Simulation summary

When SrIn<sub>2</sub>S<sub>4</sub> (strontium indium sulfide) [Fddd, #70] is calculated with r2SCAN+rVV10, the hole mass (along b) is 0.61 m_e, the hole mass (along a) is 2.3 m_e and the hole mass (along c) is 2.6 m_e. We ran r2SCAN+rVV10 on C<sub>8</sub>H<sub>16</sub>N<sub>2</sub>O<sub>2</sub> [P2<sub>1</sub>/c, #14] and found that its hole mass (along a) is 2.4 m_e.